Simulation summary

At the r2SCAN+rVV10 level, monoclinic Cr1 Nb1 Te4 [P2/m, No. 10] shows a magnetic moment per formula unit of 0.00 μB.

At the r2SCAN level, orthorhombic C2 Co1 Np1 [Amm2, No. 38] shows a magnetic moment per formula unit of 0.00 μB.